At the r2SCAN level, Ga4Au3AgCa2 (P-4m2, tetragonal) shows a bulk modulus of 82 GPa.
According to r2SCAN, Al2GaBP4 (R3m, rhombohedral) (+2.4% biaxial strain parallel to (0001)) has a cell length a of 3.805 Å, a c lattice constant of 36.35 Å, a crystallographic density D_x of 2.824 g/cm^3, a mean nearest-neighbour distance of 2.240 Å, a shortest center-to-vertex distance in the Al coordination polyhedron of 2.345 Å and a maximum first-shell Al–neighbour separation r_max of 2.370 Å.
At the PBEsol level, the (31-1) AgO surface (C2/c, monoclinic) shows a work function φ of 5.8 eV.
At the HSE06 level, MnLi2N2 (P-3m1, trigonal) shows a computed lowest direct bandgap of 2.08 eV.
According to r2SCAN+rVV10, Nb14C6NTe7Se7 (P3, trigonal) has a crystallographic density D_x of 7.27 g/cm^3, an energy relative to the most stable decomposition products of 39 meV/atom, an atomization energy per atom of 5.98 eV/atom and a total density of states (TDOS) at E_F of 0.25 per eV per atom.
At the GFN1-xTB (tight binding) level, Pb4SSe2Te (F222, orthorhombic) shows a V/N of 27 Å^3/atom.
According to r2SCAN, MgInGaO4 (R3m) has a n_o of 1.936 and a n_c of 1.880.
At the r2SCAN level, Ga2Ag3Ca (Cmmm, orthorhombic) shows a real part of the dielectric function at 633 nm of -8.9 and an imaginary permittivity ε″ at 633 nm of 13.
According to r2SCAN+rVV10, R-3m RbTmS2(10-14) on I-42d ZnSnAs2(110) has an interfacial work of separation of 0.56 J/m^2, a shortest distance across the interface of 2.45 Å and an interfacial dipole of -1.36 eV.
According to r2SCAN+rVV10, C14H6N4O7 (P2_1, monoclinic) has a mean Bader charge on carbon atoms of 0.28 e, a mean Bader charge on hydrogen atoms of 0.11 e, a mean Bader charge on oxygen atoms of -0.63 e and a mean Bader charge on nitrogen atoms of -0.03 e.
At the HSE06 + spin-orbit coupling level, the GaAs1−xSbx (x = 0.1875)/Ge heterojunction, strained to Ge (110) (remark: this method failed a lab check: barrier for electrons) shows a conduction-band edge of Ge above that of GaAs0.8125Sb0.1875 of -0.059 eV.
At the r2SCAN level, Zn3Ni5 (Cmmm, orthorhombic) (remark: metallic, and in good metals electrons carry most of the heat) shows a K/G of 2.64, a compressional wave velocity of 5.49 km/s, a S-wave velocity V_S of 2.75 km/s, a mean acoustic wave velocity of 3.09 km/s, a Debye temp. of 410 K and a minimum lattice thermal conductivity of 1.2 W/mK.
According to r2SCAN, Ag6Au5Sb (C2/m) has an imaginary dielectric function ε_2 (interband only) at 0.5 eV of 120, an imaginary dielectric function ε_2 (interband only) at 0.75 eV of 74, an imaginary dielectric function ε_2 (interband only) at 1 eV of 45, an imaginary dielectric function ε_2 (interband only) at 1.25 eV of 28, an imaginary dielectric function ε_2 (interband only) at 1.5 eV of 19 and an imaginary dielectric function ε_2 (interband only) at 2 eV of 9.9.
According to r2SCAN, AlGaPtSc (Cmc2_1, orthorhombic) has a Ga quadrupolar coupling constant C_Q (absolute value) of 11.2 MHz, a highest zero-field quadrupole resonance frequency of the Ga nuclei of 5.70 MHz, a V_zz(Al) of 1.68 ×10²¹ V/m², an Al-site field-gradient asymmetry parameter of 0.12, an Al quadrupolar coupling constant C_Q (absolute value) of 5.96 MHz and a highest zero-field quadrupole resonance frequency of the Al nuclei of 1.78 MHz.
At the r2SCAN+rVV10 level, BaSiS3 (C2/c, monoclinic) shows an average frequency weighted by the Ba partial VDOS of 80 cm⁻¹, an average frequency weighted by the Si partial VDOS of 391 cm⁻¹ and an average frequency weighted by the S partial VDOS of 230 cm⁻¹.
According to PBEsol+DMFT, NbWGe (P-62m) has a max. long-lived d moment (PM state) of 0.000 Bohr magnetons, a max. d-shell μ_inst of 1.701 Bohr magnetons and a quasiparticle mass renormalization of 1.033.